First-principles data

SrAs₄O₆Br₂ [I4/mmm] was studied in r2SCAN+D3(BJ), where its cell volume (26 atoms) equals 402.3 Å³.
Within DFT-PBE, Li₆MnCl₈ [Fm3̄m] is found to have a cell volume (Z = 4) of 1116 Å³ and a volume per atom of 18.59 Å³.
Within r2SCAN+rVV10, Cs₂MgTe₂ [P4̄m2] is found to have a cell volume (5 atoms) of 203.5 Å³.
Ru₃Co [P6₃/mmc] was studied in MACE-MPA-0 (machine-learned potential), where its cell volume (Z = 2) equals 104.4 Å³.
Within DFT-r2SCAN, NiAuSn4 [P21/c] is found to have a cell volume of 279.0 Å³ and a number of formula units Z of 2.
Within DFT-r2SCAN, ScPt₅Sb [P4/mmm] is found to have a cell volume (Z = 1) of 121.1 Å³ and a volume per atom of 17.29 Å³.
Al2PSb [Fdd2] was studied in SevenNet-0 (machine-learned potential), where its cell volume equals 792.0 Å³ and its number of formula units Z equals 8.
VInF3 [Pm-3m] was studied in AM05, where its cell volume equals 71.84 Å³ and its number of atoms in the cell equals 5.
CrNb₄Te₄ [I4/m] was studied in DFT-r2SCAN, where its cell volume equals 418.1 Å³ and its number of formula units Z equals 2.
Ag₉Cu [P4/m] was studied in EAM (force field), where its cell volume (10 atoms) equals 166.7 Å³ and its volume per atom equals 16.67 Å³.
Within DFT-HSE06, YZrAl₄ [F4̄3m] is found to have a cell volume (24 atoms) of 451.9 Å³ and a volume per atom of 18.83 Å³.
Sr₄BiZrV₆O₂₂ [P1] was studied in DFT-r2SCAN, where its cell volume (Z = 1) equals 481.1 Å³.
Within DFT-r2SCAN, fluorite-type nickel disilicide is found to have a cell volume (Z = 4) of 156.1 Å³.
Mg₂PCl [P3m1] was studied in PBE+D3+SOC, where its cell volume equals 87.40 Å³ and its number of atoms in the cell equals 4.
Al4S3Se3 [P2/m] was studied in DFT (LDA), where its cell volume (10 atoms) equals 195.4 Å³.
Within DFT-r2SCAN, Pt₅InSi [P4/mmm] is found to have a cell volume (7 atoms) of 111.2 Å³ and a volume per atom of 15.89 Å³.
SrAl₉ZrO₁₅(BO₃) [P6₃/m] was studied in DFT-r2SCAN, where its cell volume equals 561.6 Å³, its number of atoms in the cell equals 60 and its volume per atom equals 9.360 Å³.
ordered Hf₀.₅Zr₀.₅MoGe [I4mm] was studied in mBEEF, where its cell volume (12 atoms) equals 206.2 Å³.
Au8Sn [I4/mmm] was studied in vdW-DF2, where its cell volume equals 388.7 Å³ and its number of formula units Z equals 2.
Within DFT-r2SCAN, Mo₄PdP₅ [P6₃/mmc] is found to have a cell volume of 294.2 Å³ and a number of atoms in the cell of 20.
CaHfTiPt2 [I-4m2] was studied in DFT-PBEsol, where its cell volume (Z = 2) equals 210.1 Å³.
Within DFT-r2SCAN, NaLaAgSi₃ [Fmmm] is found to have a cell volume (48 atoms) of 1071 Å³.
CoNiGeSi [P2₁] was studied in DFT-PBE, where its cell volume equals 95.80 Å³ and its number of formula units Z equals 2.
Zr₅Sc₃Si [Fmm2] was studied in DFT-PBEsol, where its cell volume equals 757.7 Å³ and its number of formula units Z equals 4.
La₂CuO₂(O₂)₂ [P1̄] was studied in r2SCAN+U+rVV10, where its cell volume (9 atoms) equals 111.1 Å³.
Within DFT-r2SCAN, CsMg₄SbAs₂ [P4/mmm] is found to have a cell volume (8 atoms) of 231.3 Å³.
Within PET-MAD-S 1.6 (machine-learned potential), HfVGe [I4/mmm] is found to have a cell volume (12 atoms) of 197.2 Å³.
Within DFT-r2SCAN, Au₃InSb₂ [I4/mmm] is found to have a cell volume of 277.6 Å³, a number of atoms in the cell of 12 and a volume per atom of 23.13 Å³.
Within DFT-PBE, gadolinium dicarbide [P4₂/mnm] is found to have a cell volume of 96.12 Å³, a number of formula units Z of 2 and a volume per atom of 16.02 Å³.
Mn2Al9 [P21/c] was studied in DFT-r2SCAN, where its cell volume equals 338.8 Å³, its number of atoms in the cell equals 22 and its volume per atom equals 15.40 Å³.
Within DFT-r2SCAN, Rh₃Ga [P6₃/mmc] is found to have a cell volume (Z = 2) of 110.2 Å³.
SnGeSiS6 [P1] was studied in r2SCAN+rVV10, where its cell volume (27 atoms) equals 625.3 Å³ and its volume per atom equals 23.16 Å³.